compound & symmetry & method & remark & formation energy referenced to the R3m phases of Ru$_2$IrCo$_2$ and Ru$_2$CuCo$_2$ [meV/atom] \\
\hline
Ru$_6$CuIr$_2$Co$_6$ & Cm, #8 & r²SCAN & not the ground state; doubtful: it includes the strain energy of another functional's geometry & 7.826 \\